DFT results

According to r²SCAN, V₇Ge in Pm-3 has a shear modulus G of 92.1 GPa, a Young modulus of 239 GPa, a Poisson's ratio of 0.30, a theoretical density of 6.69 g/cm^3, a bulk modulus of 194 GPa and a Ranganathan–Ostoja-Starzewski anisotropy index of 0.00.

According to r²SCAN, CsAu₃S₂ in P-3m1 has a shear modulus G of 5 GPa and a Young modulus of 13 GPa.

At the r²SCAN level, ordered CaPt₂Sn₀.₅Ge₁.₅ in P-4m2 shows a shear modulus G of 22.6 GPa, a Young modulus of 63.5 GPa, a Poisson's ratio of 0.41, a theoretical density of 10.2 g/cm^3, a bulk modulus of 110 GPa and a Ranganathan–Ostoja-Starzewski anisotropy index of 2.1.

According to r²SCAN, TmMo6S8 in R-3 has a shear modulus G of 46.6 GPa, a Young modulus of 121 GPa, a Poisson's ratio of 0.29, a theoretical density of 6.16 g/cm^3, a bulk modulus of 92.8 GPa and a Ranganathan–Ostoja-Starzewski anisotropy index of 1.6.